According to r2SCAN+U, CrPu(BO3)2 (R-3) has a separation of the two highest valence bands in the VBM spin channel of 0.27 eV.
According to r2SCAN+U+rVV10, Ag2VCl5 (Imm2) has a separation of the two highest valence bands in the VBM spin channel of 0.02 eV.
At the r2SCAN meta-GGA level, MgRuF6 (R-3) shows a separation of the two highest valence bands in the VBM spin channel of 0.71 eV.
According to r2SCAN+U, Ca2TaWO6 (P2_1/c) has a separation of the two highest valence bands in the VBM spin channel of 0.00 eV.
At the r2SCAN+U+rVV10 level, LiTl2VCl6 (C2/m) shows a separation of the two highest valence bands in the VBM spin channel of 0.05 eV.
According to r2SCAN+U, NiTiF6 (Fm-3m) has a separation of the two highest valence bands in the VBM spin channel of 0.00 eV.
At the r2SCAN+U level, KFeCl3 (Pnma) shows a separation of the two highest valence bands in the VBM spin channel of 0.00 eV.
At the r2SCAN meta-GGA level, Sc2InPuO8 (Cmmm) shows a separation of the two highest valence bands in the VBM spin channel of 0.02 eV.
At the r2SCAN+rVV10 level, Rb2TcBr4F2 (C2/m) shows a separation of the two highest valence bands in the VBM spin channel of 0.03 eV.
According to r2SCAN+U, chromium vanadate-III has a separation of the two highest valence bands in the VBM spin channel of 0.18 eV.
According to r2SCAN meta-GGA, Fr3Ag2F9 (P-3m1) has a separation of the two highest valence bands in the VBM spin channel of 0.00 eV.
According to r2SCAN meta-GGA, CaCuP2O7 (P-1) has a separation of the two highest valence bands in the VBM spin channel of 0.04 eV.